Calculated properties

| Crystal | Symmetry | Functional | Remark | Result |
|---|---|---|---|---|
| TiVInC | P63mc | r²SCAN | - | conventional cell volume 112.9 Å³; number of atoms in the cell 8 |
| orthorhombic K₂VO₂F₃ | Pnma, orthorhombic | r²SCAN+rVV10 | - | conventional cell volume (Z = 4) 454.4 Å³ |
| Ti4Al2CN | P-31m | PET-OMAD-S (machine-learned potential) | - | conventional cell volume (Z = 3) 317.1 Å³; volume per atom 13.21 Å³ |
| tetragonal TiVCu₃In₃ | P4mm, tetragonal | SevenNet-0 (machine-learned potential) | doubtful: it relaxed to a cell whose proportions differ from the given one's by over 8% | conventional cell volume (Z = 1) 131.9 Å³ |
| orthorhombic BeSiSb₂ | Pna2₁, orthorhombic | r²SCAN | - | conventional cell volume (16 atoms) 392.8 Å³; volume per atom 24.55 Å³ |
| Y4Zn2GaAl | R-3m | r²SCAN | - | conventional cell volume (hexagonal axes) 548.6 Å³; number of formula units Z 3; volume per atom 22.86 Å³ |
| La2Y4SnSiC2 | I4/mmm | r²SCAN | - | conventional cell volume 491.5 Å³; number of formula units Z 2; volume per atom 24.57 Å³ |
| monoclinic MnScInTe₃ | P2₁/m, monoclinic | r²SCAN+rVV10 | - | conventional cell volume (Z = 2) 367.8 Å³; volume per atom 30.65 Å³ |
| orthorhombic SrWON₂ | Pca2₁, orthorhombic | r²SCAN+rVV10 | - | conventional cell volume (20 atoms) 256.6 Å³ |
| hexagonal Cs₂CdHgSb₂ | P-6m2, hexagonal | GGA-PBEsol | - | conventional cell volume 235.9 Å³; number of atoms in the cell 6 |
| orthorhombic Y₂CoRuGa | Imm2, orthorhombic | r²SCAN | - | conventional cell volume (Z = 2) 194.6 Å³ |
| rhombohedral SrCa₃Ir₂Rh₆ | R3m, rhombohedral | GGA-PBEsol | - | conventional cell volume (hexagonal axes) 638.5 Å³; number of atoms in the cell 36 |
| tetragonal Mg₇TiO₉ | I4/mcm, tetragonal | HSE06 | - | conventional cell volume (136 atoms) 1333 Å³; volume per atom 9.800 Å³ |
| orthorhombic CsRb₄Br₅ | Cmcm, orthorhombic | r²SCAN | - | conventional cell volume (40 atoms) 1774 Å³ |
| NaAsCO | R3m | vdW-DF-C09 | doubtful: it relaxed to a cell whose proportions differ from the given one's by over 8% | conventional cell volume (hexagonal axes) 319.0 Å³; number of formula units Z 3; volume per atom 26.59 Å³ |
| Ga4Al4P5As3 | Pmm2 | GFN1-xTB (tight binding) | - | conventional cell volume 354.1 Å³; number of formula units Z 1 |
| spinel cobalt(II) chromite | - | r²SCAN+U | - | conventional cell volume 582.4 Å³; number of atoms in the cell 56 |
| Sr6P3N | R-3 | r²SCAN+rVV10 | - | conventional cell volume (hexagonal axes) 1873 Å³; number of formula units Z 6 |
| trigonal HfTi₃Mn₈ | P3m1, trigonal | r²SCAN | - | conventional cell volume 175.7 Å³; number of formula units Z 1 |
| CdI2-type hafnium(IV) sulfide | - | LDA | - | conventional cell volume 61.91 Å³; number of atoms in the cell 3 |
| triclinic TaNbSn₂S₄Se₄ | P-1, triclinic | rVV10 | - | conventional cell volume (12 atoms) 293.0 Å³ |
| BaCo4N2 | Cmmm | r²SCAN | - | conventional cell volume (Z = 2) 174.7 Å³ |
| ZnO | P3m1 | GGA-PBEsol | - | conventional cell volume 141.3 Å³; number of formula units Z 6 |
| cubic LiMgGa₃As₄ | P-43m, cubic | HSE06+D3 | - | conventional cell volume 189.4 Å³; number of formula units Z 1 |